We ran PET-MAD-S 1.6 (machine-learned potential) on Cu2P (space group P4/nmm) and found that its unit cell volume (Z = 2) is 76.18 Å³.

When LuScH2Br4 (space group P-62m) is calculated with HSE06+D3, the unit cell volume (Z = 3) is 498.1 Å³.

We ran r2SCANh on boron thiophosphate (space group P-4n2) and found that its volume of the unit cell (Z = 4) is 483.1 Å³.

We ran LDA on Cd4Zn2SeSTe4 (space group C2) and found that its volume of the unit cell (24 atoms) is 676.9 Å³ and its volume per atom is 28.21 Å³.

When CuCr2O4 (space group I41/amd) is calculated with r2SCAN+U, the cell volume V (28 atoms) is 284.5 Å³.

We ran revTPSS on RhPtGe2 (space group Pmn21) and found that its unit cell volume (Z = 2) is 123.4 Å³.

We ran PET-OMat-S (machine-learned potential) on Sc3AlN4 (space group C2/m) and found that its volume of the unit cell (16 atoms) is 173.2 Å³ and its volume per atom is 10.82 Å³.

We ran MACE-MPA-0+D3(BJ) (machine-learned potential) on Sc3CuO6 (space group P-1) and found that its volume of the unit cell is 109.7 Å³, its number of atoms in the cell is 10 and its volume per atom is 10.97 Å³.

When Ac3Cu2MnO9 (space group P-3m1) is calculated with r2SCAN+U, the unit-cell volume (15 atoms) is 182.1 Å³ and the volume per atom is 12.14 Å³.

When TaPd2 (space group Immm) is calculated with PET-OMAD-S (machine-learned potential), the volume of the conventional unit cell is 91.70 Å³ and the number of formula units Z is 2.

When Y2O2IBr (space group C2/m) is calculated with rVV10, the volume of the conventional unit cell (24 atoms) is 544.7 Å³.

When BiSbTe2O7 (space group C2/m) is calculated with MACE-MPA-0 (machine-learned potential), the volume of the conventional unit cell is 768.4 Å³, the number of atoms in the cell is 44 and the volume per atom is 17.46 Å³.

We ran MACE-MPA-0 (machine-learned potential) on CaPbO3 (space group Pnma) and found that its cell volume is 282.6 Å³ and its number of atoms in the cell is 20.

When V4WMo4 (space group I4/mmm) is calculated with r2SCAN, the unit-cell volume is 260.8 Å³ and the number of formula units Z is 2.

When TiMo (space group Cmmm) is calculated with r2SCAN, the cell volume (Z = 2) is 63.42 Å³ and the volume per atom is 15.85 Å³.

We ran rigid-ion Morse (force field) on magnesium aluminate spinel (space group Fd-3m) and found that its unit-cell volume is 525.9 Å³ and its number of atoms in the cell is 56.